Simulation summary

## Bi₃S₃O₂ [I4/mmm], +2.4% biaxial strain in the (001) plane
r²SCAN+D3(BJ) results
lowest Γ-point phonon frequency excluding acoustic modes (imaginary reported as negative): -65.25 cm-1

## HfIn₂N₂ [R3̄m]
r²SCAN+D3(BJ) results
lowest Γ-point phonon frequency excluding acoustic modes (imaginary reported as negative): 20.75 cm-1

## Be₂FrBO₃F₂ [R32], +2% biaxial strain in the (0001) plane
GGA-PBEsol results
lowest Γ-point phonon frequency excluding acoustic modes (imaginary reported as negative): 63.43 cm-1
average high-frequency dielectric constant: 2.426
static refractive index n(0) averaged over directions: 1.558
double refraction (ne − no): -0.067

## ordered Ba₀.₅Sr₀.₅TaNS₂ [I4mm]
GGA-PBEsol results
lowest Γ-point phonon frequency excluding acoustic modes (imaginary reported as negative): -81.76 cm-1

## InCuSb [P3m1]
SevenNet-l3i5 (machine-learned potential) results
lowest Γ-point phonon frequency excluding acoustic modes (imaginary reported as negative): 67.76 cm-1

## cadmium oxide [Pm3̄n]
LDA results
lowest Γ-point phonon frequency excluding acoustic modes (imaginary reported as negative): 44.29 cm-1

## PtZrHfSe₆ [P3m1]
r²SCAN+D3(BJ) results
lowest Γ-point phonon frequency excluding acoustic modes (imaginary reported as negative): 19.77 cm-1

## RhRbTe₂ [R3m]
GGA-PBEsol results
lowest Γ-point phonon frequency excluding acoustic modes (imaginary reported as negative): 63.99 cm-1